{"compound": "Rb2MnO3", "space_group": "Cmcm", "method": "r²SCAN+U", "unit cell volume (Z = 4) [Å³]": 402.7, "volume per atom [Å³]": 16.78}
{"compound": "europium bromide (EuBr₂)", "space_group": "P3̄m1", "method": "r²SCAN+rVV10", "unit-cell volume [Å³]": 106.0, "number of atoms in the cell": 3, "volume per atom [Å³]": 35.33}
{"compound": "Sc-Ti-Mn-Cu compound Sc₄TiMnCu₆", "space_group": "P3̄m1", "method": "PET-OMat-S (machine-learned potential)", "volume of the unit cell [Å³]": 189.1, "number of formula units Z": 1}
{"compound": "monoclinic NaSbS₂", "method": "r²SCAN+rVV10", "unit cell volume (16 atoms) [Å³]": 378.4}
{"compound": "Rb₂K₂OBr₂", "space_group": "I4/mmm", "method": "r²SCAN+rVV10", "unit cell volume [Å³]": 450.2, "number of formula units Z": 2, "volume per atom [Å³]": 32.16}
{"compound": "barium lanthanum niobium oxide (Ba₂LaNbO₆)", "space_group": "Fm3̄m", "method": "SevenNet-l3i5 (machine-learned potential)", "volume of the conventional unit cell (Z = 4) [Å³]": 676.4}
{"compound": "barium silicide (Ba₆Si)", "space_group": "R3̄", "method": "r2SCAN", "volume of the unit cell (hexagonal axes, 21 atoms) [Å³]": 1315}
{"compound": "Sn4S7Se", "space_group": "Cm", "method": "PBE+D3", "unit-cell volume [Å³]": 570.5, "number of formula units Z": 2}
{"compound": "Ta-Nb-Ru-Cu compound TaNbRuCu", "space_group": "P2/m", "method": "PBEsol", "conventional cell volume (Z = 1) [Å³]": 60.14}
{"compound": "Ca8C", "space_group": "Fm-3m", "method": "r2SCAN", "cell volume (Z = 4) [Å³]": 1330}
{"compound": "chromium phosphide (CrP₄)", "space_group": "C2/c", "method": "r2SCAN", "unit-cell volume (Z = 4) [Å³]": 310.8}
{"compound": "LaNiO3", "space_group": "R-3c", "method": "SevenNet-0 (machine-learned potential)", "unit cell volume (hexagonal axes) [Å³]": 352.1, "number of formula units Z": 6}
{"compound": "Fe₃N₃H₂", "space_group": "P1", "method": "r2SCAN", "volume of the conventional unit cell [Å³]": 81.20, "number of atoms in the cell": 8, "volume per atom [Å³]": 10.15}
{"compound": "cadmium oxide (CdO)", "space_group": "F4̄3m", "method": "PBE+D3(BJ)", "volume of the unit cell (Z = 4) [Å³]": 133.4, "volume per atom [Å³]": 16.67}
{"compound": "calcium mercury fluoride (Ca₂HgF₆)", "space_group": "P3̄m1", "method": "r²SCAN+rVV10", "conventional cell volume [Å³]": 121.8, "number of atoms in the cell": 9}
{"compound": "NaCaTiTaO₆", "space_group": "Pc", "method": "r2SCAN", "unit-cell volume (20 atoms) [Å³]": 228.6}
{"compound": "Y-Sc-Ir-Zn compound YScIrZn", "space_group": "F4̄3m", "method": "PBEsol", "cell volume (Z = 4) [Å³]": 299.1}
{"compound": "Y₂Bi₂AsCl", "space_group": "P3m1", "method": "r²SCAN+D3(BJ)", "volume of the conventional unit cell [Å³]": 357.8, "number of formula units Z": 2, "volume per atom [Å³]": 29.82}
{"compound": "ordered Ta₂Ge₀.₅Si₀.₅", "space_group": "I422", "method": "LDA", "unit cell volume [Å³]": 190.1, "number of atoms in the cell": 12}
{"compound": "delafossite PdCoO₂", "space_group": "R3̄m", "method": "PBEsol", "unit cell volume (hexagonal axes) [Å³]": 121.4, "number of formula units Z": 3, "volume per atom [Å³]": 10.12}
{"compound": "CsAuO", "space_group": "I4/mmm", "method": "r²SCAN+rVV10", "volume of the unit cell (Z = 8) [Å³]": 625.0}
{"compound": "Ta₂AuNiCu₂In₂", "space_group": "P4̄m2", "method": "PBEsol", "cell volume [Å³]": 125.2, "number of atoms in the cell": 8}
{"compound": "nickel platinum boride (Ni₂PtB₃)", "space_group": "C2/m", "method": "r²SCAN+rVV10", "unit cell volume [Å³]": 230.2, "number of atoms in the cell": 24}
{"compound": "PbLaAgSeTe₂", "space_group": "Cmcm", "method": "LDA", "conventional cell volume [Å³]": 677.6, "number of atoms in the cell": 24}